{"formula": "TaSi6C5Ge2", "sg": "R3m", "xc": "GFN1-xTB (tight binding)", "unit cell volume (hexagonal axes) [Å³]": 627.1, "number of atoms in the cell": 42}
{"formula": "rhombohedral YOF", "sg": "R-3m", "xc": "DFT-PBEsol", "volume of the conventional unit cell (hexagonal axes, 18 atoms) [Å³]": 231.9}
{"formula": "orthorhombic Ta2Nb2CN", "sg": "Imm2, orthorhombic", "xc": "DFT (r2SCAN)", "cell volume (Z = 2) [Å³]": 165.7}
{"formula": "BiInS3", "sg": "Pnma", "xc": "DFT (r2SCAN)", "cell volume V [Å³]": 490.6, "number of atoms in the cell": 20, "volume per atom [Å³]": 24.53}
{"formula": "rhombohedral CsTl4Br3Cl2", "sg": "R-3m, rhombohedral", "xc": "DFT (r2SCAN)", "volume of the conventional unit cell (hexagonal axes, 30 atoms) [Å³]": 1124}
{"formula": "monoclinic As2TeSeS", "sg": "Cc, monoclinic", "xc": "optB86b-vdW", "unit cell volume (Z = 4) [Å³]": 575.4}
{"formula": "trigonal copper scandium gallium oxide (Cu2ScGaO4)", "sg": "P-3m1, trigonal", "xc": "MACE-MPA-0 (machine-learned potential)", "cell volume V [Å³]": 99.35, "number of formula units Z": 1}
{"formula": "triclinic LiPa7As4S12", "sg": "P1, triclinic", "xc": "DFT (r2SCAN)", "unit-cell volume [Å³]": 590.2, "number of formula units Z": 1, "volume per atom [Å³]": 24.59}
{"formula": "Sc3InN4", "sg": "Cmmm", "xc": "PET-OMat-S (machine-learned potential)", "conventional cell volume (16 atoms) [Å³]": 190.4}
{"formula": "MgZn2F6", "sg": "P-31m", "xc": "hybrid DFT (HSE06)", "unit cell volume (Z = 1) [Å³]": 101.6}
{"formula": "HfO2", "sg": "Pbcn", "xc": "hybrid DFT (HSE06)", "cell volume V (12 atoms) [Å³]": 147.4, "volume per atom [Å³]": 12.28}
{"formula": "monoclinic cesium iron fluoride (Cs4Fe3F13)", "sg": "P2/m, monoclinic", "xc": "r²SCAN+U", "conventional cell volume (Z = 1) [Å³]": 355.8}